Computed values

K2PdSe10 (#55) / HSE06+D3 / cell volume V (52 atoms): 1420 Å³